1. LiTiTe$_2$ in P$\bar{3}$m1: LDA magnetic moment 0.59 μB/formula unit
2. Th2SbO3 in I4/mmm: r2SCAN magnetic moment per formula unit 0.00 μB
3. CaC2O4 in Pmna: r2SCAN magnetic moment per formula unit 0.00 μB
4. Mn$_2$PtNi$_9$ in Cmmm: SCAN (remark: another spin order may be lower) net moment per formula unit 14.21 μB
5. La$_5$Cu$_2$Zn in I4/mcm: r2SCAN net magnetic moment 0.68 μB per formula unit
6. Mn$_3$SbBi in R$\bar{3}$m: PBE (remark: another spin order may be lower) total magnetic moment 9.21 μB/formula unit
7. ZnTh(BO$_3$)$_2$ in P$\bar{4}$n2: r2SCAN net moment 0.00 μB/formula unit
8. FePtSb in P$\bar{6}$2m: AM05 (remark: another spin order may be lower) net moment 2.69 μB/formula unit
9. TiNb2 in I4/mmm: r2SCAN total spin moment 0.00 μB per formula unit
10. VNi in Pmma: r2SCAN magnetic moment 0.00 μB/formula unit
11. CuScS$_2$ in P3m1: HSE06 M$_{tot}$ per f.u. 0.00 μ_B
12. EuNi$_3$N$_3$ in C2/c: r2SCAN magnetic moment per formula unit 6.2 μB
13. CuZn$_2$GaPoTe$_3$ in Pmn2$_1$: r2SCAN total magnetic moment 0.00 μB/formula unit
14. BiOI in C2/m: r²SCAN+D4 total spin moment 0.00 μB/formula unit
15. NaCaBi in Pnma: PBE total magnetic moment 0.00 μB/formula unit
16. Eu$_2$Zn$_7$Al in P$\bar{4}$m2: PBEsol+SOC (remark: another spin order may be lower) net magnetic moment 13.66 μB per formula unit